When Na6Ca4(O2)(SO4)6 in P3 is calculated with derived from HSE06, and from the study of self-trapping (r2SCAN, with the carrier's self-interaction removed), the theoretical band gap minus the self-trapped hole level depth is 2.08 eV.